[r²SCAN] orthorhombic NbSi₂ (C222): net moment = 0.00 μB/formula unit
[TM] trigonal CoCuRu (P3m1) (remark: other calculations of this phase find no net moment): net moment = 1.59 μB per formula unit